MnGa2SiO6 (space group P-6m2); DFT (PBEsol); unit-cell volume (Z = 1) 104.5 Å³
Ruddlesden-Popper Ba2SnO4 (space group I4/mmm); DFT (PBEsol); unit-cell volume 226.8 Å³; number of atoms in the cell 14
CsYHgSe₃ (space group #63); PET-OMAD-S+D3(BJ) (machine-learned potential); unit-cell volume 678.3 Å³; number of formula units Z 4
Li₂ZnI₄ (space group #62); r²SCAN+rVV10; unit-cell volume (28 atoms) 868.6 Å³
sigma-phase Ta₁₁Pt₄; DFT (r2SCAN); unit-cell volume (Z = 2) 514.2 Å³
Rh; DFT (PBEsol); unit-cell volume 54.01 Å³; number of atoms in the cell 4
Li₄SSe (space group #123); MS2; unit-cell volume 98.67 Å³; number of formula units Z 1
KNbO₃ (space group #221); PET-OMAD-S (machine-learned potential); unit-cell volume (Z = 1) 63.43 Å³
PtZnIn2 (space group P63/mmc); hybrid DFT (HSE06); unit-cell volume 154.4 Å³; number of formula units Z 2; volume per atom 19.30 Å³
NiAl₂ (space group #11); PET-OMat-S (machine-learned potential); unit-cell volume (Z = 2) 81.58 Å³
HfCd (space group #129); DFT (r2SCAN); unit-cell volume (4 atoms) 85.35 Å³
CdIn2S4 (space group Fd-3m); hybrid DFT (HSE06); unit-cell volume (Z = 8) 1297 Å³
NaV₇O₁₂ (space group #148); PBE+U; unit-cell volume (hexagonal axes, 60 atoms) 633.0 Å³
CuHg2AlTe4 (space group I-42m); r²SCAN+rVV10; unit-cell volume (16 atoms) 490.4 Å³; volume per atom 30.65 Å³
ordered Hg₀.₂₅Zn₀.₇₅O (space group #6); DFT (r2SCAN); unit-cell volume (8 atoms) 104.4 Å³
Sm₂CoGa₃ (space group #25); DFT (r2SCAN); unit-cell volume 122.5 Å³; number of atoms in the cell 6
Mn₃Si (space group #223); OFR2 (remark: doubtful); unit-cell volume 85.27 Å³; number of atoms in the cell 8
HfNbIr₂O₈ (space group #12); MACE-MPA-0 (machine-learned potential); unit-cell volume 285.2 Å³; number of formula units Z 2; volume per atom 11.88 Å³
GaHTe (space group #8); r²SCAN+rVV10; unit-cell volume (Z = 4) 307.2 Å³
Zn₄SnGeSi₂N₈ (space group #1); DFT (PBE); unit-cell volume 186.4 Å³; number of formula units Z 1
Ni₅Ge₃ (space group #15); DFT (r2SCAN); unit-cell volume (32 atoms) 387.5 Å³; volume per atom 12.11 Å³
Zr₂NbCN₂ (space group #139); DFT (r2SCAN); unit-cell volume (Z = 2) 142.2 Å³
NiCoSi₂ (space group #4); MACE-MPA-0 (machine-learned potential); unit-cell volume (8 atoms) 87.36 Å³; volume per atom 10.92 Å³
Zr₃IrAu₂Zn₃ (space group #189); r²SCAN+rVV10; unit-cell volume (9 atoms) 156.0 Å³; volume per atom 17.34 Å³
Mo3GaC2 (space group P63/mmc); PET-OMat-S (machine-learned potential); unit-cell volume 149.4 Å³; number of formula units Z 2; volume per atom 12.45 Å³
CsBaSbBr6 (space group P312); PET-OMAD-S (machine-learned potential); unit-cell volume 407.0 Å³; number of atoms in the cell 9
LaRePdH₉ (space group #187); DFT (PBEsol); unit-cell volume (Z = 1) 94.08 Å³; volume per atom 7.840 Å³
CuBO₂ (space group #15); HSE06+D3; unit-cell volume (Z = 4) 174.5 Å³
cuprite Cu₂O; DFT (PBEsol); unit-cell volume (Z = 2) 75.81 Å³
SrMg₂Au₂In₂ (space group #166); rMS-RPBEl; unit-cell volume (hexagonal axes) 518.0 Å³; number of formula units Z 3; volume per atom 24.67 Å³
NaAu₃S₂ (space group #166); r²SCAN+rVV10; unit-cell volume (hexagonal axes) 453.2 Å³; number of atoms in the cell 18; volume per atom 25.18 Å³
ordered InP₀.₅Sb₀.₅ (space group #8); DFT (PBEsol); unit-cell volume 474.8 Å³; number of atoms in the cell 16; volume per atom 29.67 Å³